Simulation summary

Cs2LiTiCl6 (Immm) was studied in r2SCAN+U+rVV10, where its electric field gradient Vzz at Cs equals -0.89 ×10²¹ V/m², its Cs quadrupolar asymmetry parameter ηQ equals 0.46, its absolute value of eQV_zz/h at the cesium nucleus equals 0.074 MHz, its max. NQR freq. (Cs) equals 0.015 MHz, its electric field gradient Vzz at Li equals -0.019 ×10²¹ V/m² and its Li quadrupolar asymmetry parameter ηQ equals 0.16. Zr₂NiAl₈ (P4/mmm, #123) was studied in r²SCAN, where its CIELAB lightness equals 76, its CIELAB a* equals -1, its CIELAB b* equals -1 and its CIE 1976 a,b chroma equals 2. Within r2SCAN+rVV10 shifted to the HSE06 gap, ZrTe₂S₆ (C2/m, #12) is found to have a RI at 589 nm (vibration direction 6° from a) of 3.54, a nb(589 nm) of 5.61 and a refractive index at 589 nm for light polarized nearly perpendicular to the ab plane of 5.90. Within r2SCAN shifted to the HSE06 gap, CaSnN₂ (I4̄2d, #122) is found to have a n(0) of 2.34, a high-frequency dielectric constant ε∞ of 5.45, an optical constant n at 589 nm of 2.49, a zero-frequency electronic birefringence Δn(0) of 0.048, a birefringence (λ = 589 nm) of 0.042 and a photon energy hν at the 1 per micron onset of direct absorption of 2.36 eV. Within r2SCAN+U, SrMnP₂O₇ (P2₁/c, #14) is found to have a C46 of 6.6 GPa. Within r²SCAN, a defect pair of Ti at the Al position and C at the Al position (TiAl–CAl) in alpha-Al₂O₃ (remark: C_Al–Ti_Al(-1) has rearranged away from the named sites; C_Al–Ti_Al(-3) has rearranged away from the named sites) is found to have a (-/3-) CTL above the VBM of 5.00 eV. Cr at the Mg position (CrMg) in Ca₂MgAs₂ (Cmc2₁, #36) was studied in r2SCAN+rVV10 with HSE06 band edges, where its no. of unpaired e⁻ (charge +2) equals 2, its no. of unpaired e⁻ (charge +1) equals 3, its no. of unpaired e⁻ (charge 0) equals 4 and its no. of unpaired e⁻ (charge -1) equals 5. Within r²SCAN, Eu₂O₂S (P3̄m1, #164) is found to have a bulk/shear modulus ratio of 1.83, a longitudinal acoustic velocity of 5.06 km/s, a vt of 2.85 km/s, a Debye sound velocity vD of 3.17 km/s, a Debye temperature of 363 K and a κ_min of 0.89 W/m·K. Hg₅TeS₄ (P3m1, #156) was studied in r2SCAN+rVV10 (remark: may be too low, without LO-TO splitting), where its maximum phonon frequency equals 284 cm-1. Within r²SCAN, TiRhSn (Cm) is found to have a frequency of the highest polar LO mode of 280 cm-1. Within r2SCAN+rVV10, a C₉H₄MnN₂O₄(0 0 1) slab (P2₁/c, #14) (outermost layer H (out of CH₂), subsurface N (out of NH), C, H (out of NH), C, N, CH (out of CH₂) and C) is found to have a scalar surface stress ½ Tr f (positive if tensile) of -0.1 N/m. a Ti(AsO₄)F(1 0 1) slab (C2/c, #15) (outermost layer 0.5 F (out of TiAsF), subsurface O, O, TiAsF₀.₅ (out of TiAsF) and O, from the bulk band edges) was studied in r²SCAN, where its conduction band minimum below the vacuum level equals 6.38 eV.